HSE06 + SOC run on C₆H₅NO₇PbS (P1̄), valence-band holes finished: maximum power factor per unit relaxation time (PF/τ) at room temperature = 10 ×10¹⁰ W/(m K² s), maximum power factor per unit relaxation time (PF/τ) at 600 K = 14 ×10¹⁰ W/(m K² s), maximum power factor per unit relaxation time (PF/τ) at 900 K = 14 ×10¹⁰ W/(m K² s)
r2SCAN+U shifted to the HSE06 gap run on Co₂F₇Na₂ (C2/m) finished: theoretical absorption edge offset above E_g = 0.61 eV, energy at which direct absorption first reaches 10 per micrometre = 2.39 eV, direct contribution to the absorption coefficient at 589 nm = 0.00 per μm, ideal solar conversion efficiency of a 0.5 micron thick PV cell without phonon-assisted absorption = 12.7 %
r2SCAN meta-GGA run on IrPdZn6 (Pmm2) finished: real dielectric function ε_1(633 nm) = -7.3, dielectric loss factor ε″ at 633 nm wavelength = 17
r2SCAN meta-GGA run on Cd₂HgO₃ (101̄4) (R3̄m), top layer O, then Cd finished: surface energy σ = 0.54 J/m^2